Cu3Au(111) on AlF3(01−12) (rhombohedral trifluoride structure) was studied in r2SCAN+rVV10 with HSE06 band edges, where its Ec − EF at the interface equals 2.09 eV.
Within DFT (r2SCAN), BeCdPo2 in Pmn21 is found to have a formation energy per atom of -0.21 eV/atom.
Within DFT (PBEsol), Hf2S in P63/mmc (-2.4% biaxial strain in the (10-10) plane) is found to have a frequency of the lowest Γ-point optical mode (negative values denote imaginary frequencies) of 77.00 cm-1.
Within PET-OMat-S (machine-learned potential), SrCoSi in P4/nmm is found to have a formation energy per atom of -0.47 eV/atom.
Sr3Ga2P4 in C2/c was studied in DFT (r2SCAN), where its density equals 3.89 g/cc, its decomposition energy (negative if stable) equals -13 meV per atom and its cohesion energy equals 3.79 eV/atom. In experiments on it, the density is 3.931 g/cm³ (monoclinic, single crystal, 200 K, X-ray density).
Within AM05, a (11-20)-oriented CuCrS2 surface in R3m (5.2 Å thin film) (remark: doubtful: it includes the strain energy of another functional's geometry) is found to have a γ_surf of 0.77 J/m^2.
Within PET-MAD-S 1.6 (machine-learned potential), Ta3AlC2 in P63/mmc is found to have a frequency of the lowest Γ-point optical mode (negative values denote imaginary frequencies) of 47.11 cm-1.
NaTl2PuI6 in R3 was studied in r2SCAN+U, where its Vzz at the Na nucleus equals 0.081 ×10²¹ V/m², its EFG asymmetry parameter η at the Na site equals 0.48, its magnitude of the Na quadrupole coupling constant equals 0.203 MHz and its highest nuclear quadrupole resonance frequency of sodium equals 0.105 MHz.
HgCd2S3 in Cc was studied in r2SCAN+rVV10, where its Pugh's ductility index (B/G) equals 4.15, its longitudinal acoustic velocity equals 3.80 km/s, its shear sound velocity equals 1.62 km/s, its Debye velocity equals 1.83 km/s, its Debye temp. equals 186 K and its minimum lattice thermal conductivity equals 0.46 W m⁻¹ K⁻¹.
Within DFT (r2SCAN), Fe2Ni7 in P-62m (remark: metallic, and in good metals electrons carry most of the heat) is found to have a Pugh's ductility index (B/G) of 2.60, a longitudinal acoustic velocity of 5.95 km/s, a shear sound velocity of 3.00 km/s, a Debye velocity of 3.37 km/s, a Debye temp. of 452 K and a minimum lattice thermal conductivity of 1.4 W m⁻¹ K⁻¹.
Pd8SiAs2 in C2/m was studied in DFT (r2SCAN), where its unscreened Drude plasma frequency ħω_p equals 4.27 eV, its minimum unscreened plasma energy over polarizations equals 3.39 eV, its lowest-energy plasmon equals 16.04 eV, its localized surface plasmon resonance quality factor −ε1/ε2 at 633 nm equals 0.20, its αs (opaque sample) equals 41 % and its visible light transmittance of a 10 nm film equals 27 %.
La3Pd2Ge4 in C2/m was studied in DFT (r2SCAN), where its unscreened Drude plasma frequency ħω_p equals 2.62 eV, its minimum unscreened plasma energy over polarizations equals 1.97 eV, its lowest-energy plasmon equals 13.00 eV, its αs (opaque sample) equals 51 %, its visible light transmittance of a 10 nm film equals 33 % and its energy width ΔE of the hyperbolic window equals 0.00 eV.
Within r2SCAN with HSE06 band edges, La vacancy in LaHPo in P-6m2 (in the growth that favours it most) is found to have a ΔEf(q = -3) with the Fermi energy at the VBM of 8.40 eV.
The (011) surface of Hf(SeO3)2 in P21/c (ending in O over Se and O, from the bulk band edges) was studied in DFT (r2SCAN), where its E_vac − E_VBM equals 8.28 eV.
ScNb2Mn3 in P4/mmm was studied in r2SCAN + SOC, where its orbital contribution to the Nb magnetic moment with spins oriented along the c axis equals -0.026 μ_B, its Sc orbital moment for magnetization along the a axis equals 0.000 μ_B and its Nb orbital moment for magnetization along the a axis equals -0.024 μ_B.
Within DFT (r2SCAN), Y2Ni5Pt5 in Pmmm is found to have a formation energy per atom of -0.60 eV/atom.